Simulation summary

Ba5InZn2 in I4/mcm, #140; r²SCAN; unit cell volume: 1366 Å³; number of formula units Z: 4; volume per atom: 42.69 Å³
caesium dichloroiodide in R-3m, #166; PBEsol+D3(BJ); cell volume (hexagonal axes): 379.8 Å³; number of atoms in the cell: 12; volume per atom: 31.65 Å³
Bi2HgSn2 in P-1, #2; GGA-PBEsol; cell volume: 141.3 Å³; number of atoms in the cell: 5
VCoGe2 in P4/nmm; vdW-DF2; unit-cell volume (8 atoms): 120.5 Å³; volume per atom: 15.07 Å³
O8SeTe3 in C2, #5; optB86b-vdW; unit-cell volume: 345.6 Å³; number of formula units Z: 2
TlAs in R-3m; GGA-PBE; volume of the unit cell (hexagonal axes, Z = 6): 330.4 Å³
CuHfPtSi2 in I-4m2, #119; HSE; volume of the conventional unit cell: 149.8 Å³; number of atoms in the cell: 10
AsBiLa2 in R-3m, #166; GGA-PBEsol; volume of the unit cell (hexagonal axes): 379.9 Å³; number of atoms in the cell: 12
rock-salt LaSb in Fm-3m; rVV10; conventional cell volume: 286.3 Å³; number of atoms in the cell: 8; volume per atom: 35.79 Å³
NaMn4B4 in P42/n; r²SCAN; volume of the unit cell: 199.4 Å³; number of atoms in the cell: 18; volume per atom: 11.08 Å³
CdSeS in Pca21; r²SCAN; unit cell volume: 276.1 Å³; number of atoms in the cell: 12
AuBiCs2I6 in P4/mmm, #123; r²SCAN; cell volume V (10 atoms): 451.2 Å³; volume per atom: 45.12 Å³
F6PbRa2 in Fmm2, #42; r²SCAN; unit cell volume (Z = 4): 738.4 Å³; volume per atom: 20.51 Å³
FrNa2S4Sb in I-42m, #121; r²SCAN+rVV10; volume of the conventional unit cell (16 atoms): 480.6 Å³
CsLa2SbTe2 in P-3m1, #164; r²SCAN+rVV10; unit cell volume (6 atoms): 240.2 Å³
AlNaSe2 in I4/mcm, #140; WC; cell volume: 363.0 Å³; number of atoms in the cell: 16
Rb2K2MgBi2 in R-3m; GGA-PBEsol; volume of the conventional unit cell (hexagonal axes, Z = 3): 1022 Å³
Al4Ni7Pt in Pm, #6; r²SCAN+rVV10; unit cell volume (12 atoms): 139.3 Å³; volume per atom: 11.61 Å³
Na3O9S2V in P21/m, #11; PBE+U; unit-cell volume (Z = 2): 385.5 Å³
C5MoSi4 in P3m1, #156; OFR2; unit cell volume: 109.3 Å³; number of formula units Z: 1
GeMgO4Zn in Cm, #8; r²SCAN; cell volume V: 155.9 Å³; number of atoms in the cell: 14
AuCrSe2 in R-3m, #166; r²SCAN+rVV10; unit-cell volume (hexagonal axes): 264.5 Å³; number of formula units Z: 3; volume per atom: 22.04 Å³
Pt2S7Se3Sn3 in P3m1, #156; PET-MAD-S 1.6+D3(BJ) (machine-learned potential); cell volume V (15 atoms): 326.8 Å³
FeMnO4V in Imma, #74; r²SCAN; conventional cell volume (Z = 4): 299.0 Å³